Simulation summary

compound & symmetry & functional & result \\
\hline
hexagonal Hf$_3$V$_2$Si$_3$ & P6$_3$/mcm & r²SCAN & unit cell volume 257.0 Å³; number of atoms in the cell 16 \\
orthorhombic Co$_2$RhNiAgAl$_5$ & Amm2 & MACE-MPA-0 (machine-learned potential) & unit cell volume 259.2 Å³; number of formula units Z 2 \\
MgPb4SSe4 & I4mm & LDA & unit cell volume 509.1 Å³; number of atoms in the cell 20 \\
PdInF5 & P21/c & r²SCAN & unit cell volume (56 atoms) 700.0 Å³ \\
monoclinic Li$_4$Mo$_3$O$_{11}$ & C2 & r²SCAN & unit cell volume (Z = 2) 544.3 Å³ \\
rhombohedral Ac$_2$Ni$_2$Se & R$\bar{3}$m & r2SCAN+rVV10 & unit cell volume (hexagonal axes) 376.6 Å³; number of atoms in the cell 15; volume per atom 25.11 Å³ \\
LiCNS & R3m & PET-OMAD-S (machine-learned potential) & unit cell volume (hexagonal axes) 242.7 Å³; number of atoms in the cell 12; volume per atom 20.23 Å³ \\
cubic ZrB$_{12}$ & Fm$\bar{3}$m & PBEsol & unit cell volume (52 atoms) 399.4 Å³ \\
cubic TiSi$_3$Ge$_4$ & P$\bar{4}$3m & GFN1-xTB (tight binding) & unit cell volume 190.9 Å³; number of atoms in the cell 8 \\
monoclinic Sc$_2$BiTe & C2/m & r²SCAN & unit cell volume 210.8 Å³; number of formula units Z 2 \\
rhombohedral MgCdTi$_2$O$_6$ & R3 & r²SCAN & unit cell volume (hexagonal axes) 329.1 Å³; number of atoms in the cell 30; volume per atom 10.97 Å³ \\
monoclinic HgZn$_2$SSe$_2$ & Cm & Stillinger-Weber (force field) & unit cell volume 281.5 Å³; number of atoms in the cell 12 \\
hexagonal In$_2$BP$_3$O$_{12}$ & P6$_3$/m & BEEF-vdW & unit cell volume 471.6 Å³; number of formula units Z 2 \\
cubic Ca$_2$HgSn & Fm$\bar{3}$m & r²SCAN & unit cell volume 447.2 Å³; number of formula units Z 4; volume per atom 27.95 Å³ \\
orthorhombic Ta$_3$Nb$_2$Al$_6$ & Cmmm & PET-OMAD-S (machine-learned potential) & unit cell volume 357.6 Å³; number of formula units Z 2 \\
orthorhombic VB$_3$ & Amm2 & r²SCAN & unit cell volume (Z = 8) 239.0 Å³ \\
monoclinic Rb$_3$Np$_3$SnSe$_8$ & P2/m & r2SCAN+rVV10 & unit cell volume 990.3 Å³; number of atoms in the cell 30 \\
tetragonal Ni$_4$InSn$_2$Sb & I4/mmm & GAM & unit cell volume 296.2 Å³; number of atoms in the cell 16 \\
HfTe2 & P63mc & r2SCAN+rVV10 & unit cell volume 187.9 Å³; number of formula units Z 2 \\
W2Pb & I4/mmm & r²SCAN & unit cell volume 246.4 Å³; number of atoms in the cell 12; volume per atom 20.53 Å³ \\
cubic HfNiBi & F$\bar{4}$3m & r²SCAN & unit cell volume 239.2 Å³; number of formula units Z 4 \\
NiAs-type PtSb & P6$_3$/mmc & r²SCAN & unit cell volume 83.53 Å³; number of formula units Z 2 \\
tetragonal KNaZn$_2$P$_2$ & P4mm & r2SCAN+D3(BJ) & unit cell volume 121.8 Å³; number of formula units Z 1 \\
monoclinic W$_3$MoS$_6$O$_2$ & Cm & PBE+D3(BJ) & unit cell volume 391.8 Å³; number of atoms in the cell 24 \\